## trigonal Ca<sub>3</sub>NS (P3m1)
DFT-r2SCAN results
density: 2.28 g/cm³
energy above competing phases: 143 meV/atom
cohesive energy: 4.18 eV/atom
states at Fermi level: 0.20 per eV per atom

## tetragonal CsSbClF<sub>3</sub> (I-42m)
r2SCAN+rVV10 results
density: 4.22 g/cm³
energy above competing phases: 0 meV/atom
cohesive energy: 3.76 eV/atom
experiment: density = 3.98 g/cm³ (single crystal)